Calculated properties

Sc2ICl2 (C2/m) was studied in r2SCAN+rVV10, where its cell volume (Z = 4) equals 514.6 Å³. Ga4CdAs4Se (Cm) was studied in r2SCAN meta-GGA, where its cell volume equals 476.1 Å³ and its number of atoms in the cell equals 20.